GePb₃Sn₂ (P3m1, no. 156) was studied in GGA-PBEsol, where its unit-cell volume equals 215.6 Å³ and its number of formula units Z equals 1. Within GGA-PBEsol, Bi₂Ga₂InP (I4̄m2, no. 119) is found to have a unit-cell volume (Z = 2) of 350.9 Å³. Within r²SCAN, GdGe₂LiZn₂ (P3̄m1, no. 164) is found to have a unit-cell volume (6 atoms) of 106.9 Å³. Li2SrCaMg2Si2N6 (C2) was studied in r²SCAN, where its unit-cell volume equals 335.1 Å³, its number of formula units Z equals 2 and its volume per atom equals 11.97 Å³. Within r2SCANh, Li2BaGeS4 (I-42m) is found to have a unit-cell volume (16 atoms) of 360.5 Å³. BNi₆Si₂ (P6̄2m, no. 189) was studied in r²SCAN, where its unit-cell volume equals 90.00 Å³ and its number of atoms in the cell equals 9. Within r²SCAN, AgHfZn (P4/nmm, no. 129) is found to have a unit-cell volume of 106.5 Å³ and a number of formula units Z of 2. Within r²SCAN, N₆Sc₅Y (C2/m, no. 12) is found to have a unit-cell volume (24 atoms) of 286.6 Å³ and a volume per atom of 11.94 Å³. Pd₅Pt₃W₄ (C2, no. 5) was studied in r²SCAN, where its unit-cell volume equals 360.5 Å³ and its number of formula units Z equals 2. elemental sulfur (Pbam, no. 55) was studied in DFT-LDA, where its unit-cell volume (4 atoms) equals 75.87 Å³. Li3Ga2 (R-3m) was studied in r²SCAN, where its unit-cell volume (hexagonal axes, 15 atoms) equals 223.9 Å³. Within DFT-LDA, rock-salt MgSe (Fm-3m) is found to have a unit-cell volume of 156.9 Å³, a number of formula units Z of 4 and a volume per atom of 19.61 Å³. zinc-blende GeSn was studied in GFN1-xTB (tight binding), where its unit-cell volume (8 atoms) equals 226.2 Å³. Within HSE, AsB₂P (I4̄2d, no. 122) is found to have a unit-cell volume (16 atoms) of 200.0 Å³. Within r²SCAN, KCa(CO3)F (P-6m2) is found to have a unit-cell volume of 99.61 Å³ and a number of formula units Z of 1. Se₅Te (C2, no. 5) was studied in r2SCAN+rVV10, where its unit-cell volume equals 335.5 Å³ and its number of formula units Z equals 2. Within PET-OMAD-S (machine-learned potential), Ca₂In (Pnma, no. 62) is found to have a unit-cell volume of 368.6 Å³ and a number of atoms in the cell of 12. digallium trisulfide (R3̄c, no. 167) was studied in PET-OMat-S (machine-learned potential), where its unit-cell volume (hexagonal axes) equals 563.1 Å³ and its number of atoms in the cell equals 30. Within EAM (force field), ZrTaCu2 (P-6m2) (remark: doubtful: it relaxed to a cell whose proportions differ from the given one's by over 8%) is found to have a unit-cell volume of 62.47 Å³ and a number of formula units Z of 1. HgO (I4/mmm) was studied in SevenNet-l3i5 (machine-learned potential), where its unit-cell volume equals 60.16 Å³ and its number of atoms in the cell equals 4. Within r²SCAN, F₂S₂Zn₃ (I4̄m2, no. 119) is found to have a unit-cell volume of 471.2 Å³ and a number of atoms in the cell of 28. BeCu₂Zn (Fm3̄m, no. 225) was studied in r²SCAN, where its unit-cell volume (16 atoms) equals 178.2 Å³ and its volume per atom equals 11.14 Å³. CoCu₂O₅Si (C2/m, no. 12) was studied in r2SCAN+U, where its unit-cell volume (36 atoms) equals 411.1 Å³. Within revPBE, CaCdSSe (Pmm2) is found to have a unit-cell volume (Z = 1) of 126.8 Å³.